r2SCAN+rVV10 run on Sr₂AgSi [R3m] finished: wavelength (dip in reflectance) = 660 nm, reflectance (dip in reflectance) = 36 %
r²SCAN run on Sc₃NiIn₅ [P6̄2m] finished: wavelength (dip in reflectance) = 550 nm, reflectance (dip in reflectance) = 47 %
r²SCAN run on ScZrNi₄In₂ [P6̄m2] finished: wavelength (dip in reflectance) = 600 nm, reflectance (dip in reflectance) = 40 %
r²SCAN run on PdGa₂Al [Cmcm] finished: wavelength (dip in reflectance) = 690 nm, reflectance (dip in reflectance) = 63 %
r²SCAN run on Zr4Ru7Si6 [Im-3m] finished: wavelength (dip in reflectance) = 430 nm, reflectance (dip in reflectance) = 50 %
r²SCAN run on Fe₃Zn [Cmmm] finished: wavelength (dip in reflectance) = 420 nm, reflectance (dip in reflectance) = 48 %
r²SCAN run on Y₃Rh₂Sn₃ [P6̄2m] finished: wavelength (dip in reflectance) = 470 nm, reflectance (dip in reflectance) = 45 %
r²SCAN run on Y₂MgCo [P4/mmm] finished: wavelength (dip in reflectance) = 610 nm, reflectance (dip in reflectance) = 48 %
r²SCAN run on Li₂Pd₂Cd₂InSn [P4̄m2] finished: wavelength (dip in reflectance) = 580 nm, reflectance (dip in reflectance) = 44 %
r²SCAN run on CaNi₂H₆ [P6/mmm] finished: wavelength (dip in reflectance) = 470 nm, reflectance (dip in reflectance) = 12 %
r2SCAN+rVV10 run on Ga₄Bi₃As [R3m] finished: wavelength (dip in reflectance) = 460 nm, reflectance (dip in reflectance) = 39 %
r²SCAN run on NbNiZn₂ [P4/mmm] finished: wavelength (dip in reflectance) = 640 nm, reflectance (dip in reflectance) = 43 %
r²SCAN run on SrAuAl [P4/nmm] finished: wavelength (dip in reflectance) = 600 nm, reflectance (dip in reflectance) = 56 %
r²SCAN run on MgZrPdAg [F4̄3m] finished: wavelength (dip in reflectance) = 430 nm, reflectance (dip in reflectance) = 37 %
r²SCAN run on Ba₂Cr₂OSe₂F₂ [I4/mmm] finished: wavelength (dip in reflectance) = 440 nm, reflectance (dip in reflectance) = 18 %
r²SCAN run on DyCuIn [P6̄2m] finished: wavelength (dip in reflectance) = 410 nm, reflectance (dip in reflectance) = 44 %
r²SCAN run on Fe2TiSb [Fm-3m] finished: wavelength (dip in reflectance) = 570 nm, reflectance (dip in reflectance) = 48 %
r²SCAN run on Mg₅Ag₆Ga [Immm] finished: wavelength (dip in reflectance) = 700 nm, reflectance (dip in reflectance) = 64 %
r²SCAN run on La₃Ir₃O₁₁ [Pn3̄] finished: wavelength (dip in reflectance) = 680 nm, reflectance (dip in reflectance) = 10 %
r²SCAN run on TaPd₂Au₆ [C2/m] finished: wavelength (dip in reflectance) = 630 nm, reflectance (dip in reflectance) = 54 %
r²SCAN run on Sr4LaAg5 [P4/mmm] finished: wavelength (dip in reflectance) = 610 nm, reflectance (dip in reflectance) = 39 %
r²SCAN run on Sr₂Pd₆BP [R3̄m] finished: wavelength (dip in reflectance) = 450 nm, reflectance (dip in reflectance) = 38 %
r2SCAN+rVV10 run on SrPdSb [I4₁md] finished: wavelength (dip in reflectance) = 490 nm, reflectance (dip in reflectance) = 37 %
r²SCAN run on Y₂MgZn₄Al₃ [P4̄m2] finished: wavelength (dip in reflectance) = 460 nm, reflectance (dip in reflectance) = 52 %